hexagonal SnSeS (#186), at 600 K; r2SCAN+rVV10; lattice thermal conductivity (k_L): 3.7 W/mK; isotopically pure lattice thermal conductivity: 3.8 W/mK; lattice thermal conductivity κ_L for 100 nm grains: 2.8 W/mK; lattice component of thermal diffusivity: 2.3 mm²/s; ρc_v: 1.66 MJ/(m³ K); anharmonic phonon line width in % of frequency (heat-capacity-weighted average): 4.6
Ca3NbVO8 (Cm); vdW-DF-C09 (remark: doubtful: the cell and its end members may not have kept one structure); Ca3V2O8–Ca3Nb2O8 mixing energy (C2/m endmembers as reference): 13.69 meV atom⁻¹
HfZrMoPt (F-43m); r2SCAN; lightness in the CIE L*a*b* color space: 79; a* (CIELAB colour): 2; CIE b*: 4; metric chroma C*_ab: 5
monoclinic Ca3MgCu2 (#12); r2SCAN; (ρλ)_max (worst transport axis): 22.0 ×10⁻¹⁶ Ω m²
orthorhombic CdGaSbS (#31), temperature: 600, bands: hse06, carriers: holes, doping: 19; AMSET without the carriers' screening of phonons (r2SCAN's bands fitted to HSE06's, with spin-orbit coupling); polar optical phonon (POP) fraction of intrinsic hole scattering at 600 K: 89 %; polar optical phonon scattering rate of holes in the pure crystal at 600 K: 77.4 per ps; AMSET thermopower at 600 K for 10¹⁹ cm⁻³ hole doping: 328 μV K⁻¹
rhombohedral HfNi3 (#166); r2SCAN; Hf 5d projected DOS at the Fermi level (states/eV per Hf atom): 0.12; Ni 3d projected DOS at the Fermi level (states/eV per Ni atom): 0.21
trigonal BiSb2 (#164); r2SCAN+rVV10; Fermi-level density of states: 0.089 per eV per atom
tetragonal FrRb2PdF5 (#127); r2SCAN; first-neighbor distance r(Pd–F): 1.96 angstrom; first-neighbor distance r(Rb–F): 2.78 angstrom; first-neighbor distance r(Fr–F): 3.20 angstrom
orthorhombic ZrTiPbN2 (#63), on the lattice of ZrTiPbO2; PBEsol; ⟨d_NN⟩: 2.223 angstrom; average distance from the N site to its 4 nearest neighbors: 2.013 angstrom
tetragonal K2MgCl4 (#139), (001) surface plane, top layer Cl, then K, from the bulk band edges; HSE06; valence band maximum below the vacuum level: 7.2 eV
ZrO2 (Pnma); r2SCAN; elastic tensor component C44: 89.2 GPa; elastic tensor component C55: 54.1 GPa; elastic tensor component C66: 130 GPa
orthorhombic Mg2SnO4 (#36); HSE06+BSE; n(589 nm) with excitonic effects: 1.966
rhombohedral Ni4Ga3Si (#146); r2SCAN; plasma energy: 4.20 eV; Fermi-surface rms average of v_F: 5.81 ×10⁵ m/s; ρ·λ: 16.9 ×10⁻¹⁶ Ω m²; smallest principal plasma frequency: 4.15 eV; ħω_p (max): 4.29 eV; ρλ along the most favorable axis: 16.4 ×10⁻¹⁶ Ω m²
amorphous Si83La17 oxynitride with 47% N; r2SCAN+rVV10 (remark: a learned potential made the glass; this method failed its lab check; its conductivities tend to be low); Allen–Feldman thermal conductivity κ_AF at T = 100 K: 0.365 W/mK; Allen–Feldman thermal conductivity κ_AF at T = 150 K: 0.551 W/mK; Allen–Feldman thermal conductivity κ_AF at T = 200 K: 0.691 W/mK; Allen–Feldman thermal conductivity κ_AF at T = 250 K: 0.796 W/mK; Allen–Feldman thermal conductivity κ_AF at T = 400 K: 0.983 W/mK; Allen–Feldman thermal conductivity κ_AF at T = 500 K: 1.05 W/mK
GaN–amorphous Si0.6Mg0.4O1.6 interface; r2SCAN with hybrid band edges (remark: a learned potential made the glass; this method failed a lab check: barrier for electrons); conduction band discontinuity ΔE_c (positive if higher in the insulator): 3.614 eV
orthorhombic LaRh2Ge (#63); r2SCAN; first-neighbor distance r(Rh–Ge): 2.45 angstrom; first-neighbor distance r(La–Rh): 3.07 angstrom
In2Ni2BiSb (P-4m2); PET-OMat-S (machine-learned potential); maximum zone-centre vibrational frequency of the computational cell: 169.7 1/cm; InNiSb–InNiBi mixing energy (F-43m endmembers as reference): 4.486 meV atom⁻¹
SrCa3Ge2 (Pmc21), (110) surface, 8.5 Å film; r2SCAN; surface energy per unit area: 0.8 J m-2
La2Ag2O5 (C2/m), at 8 GPa; PBEsol (remark: without LO-TO splitting); highest phonon wavenumber at q = 0 (without LO–TO splitting): 574 1/cm
hexagonal MoTe2 (#187), Nd substituting for Mo (Nd_Mo), site 1a at 0 0 0; r2SCAN+rVV10 with HSE06 band edges (remark: further charges may be stable); zero-phonon line (ZPL) for electron capture at q = 0: 0.82 eV; lattice reorganization energy λ (e⁻ capture, initial q = 0): 0.09 eV; free-to-bound emission peak (radiative electron capture, initial q = 0): 0.73 eV; emission bandwidth at 300 K for electron capture by a center of charge 0: 0.16 eV
monoclinic NiGeTe4 (#10); r2SCAN+rVV10; enthalpy of formation: -0.1 eV/atom
monoclinic K4CuAgSb2 (#12); r2SCAN+rVV10; calculated lowest direct energy gap with spin–orbit effects: 1.50 eV
trigonal Li2Ti4O9 (#165); HSE06, of the electrons alone, at long wavelengths; birefringence magnitude: 0.107; refractive index: 2.196
La3FeSiS7 (P63); r2SCAN; √⟨u_c²⟩ of S at 298 K: 0.096 angstrom; rms displacement of S perpendicular to c at 298 K: 0.098 angstrom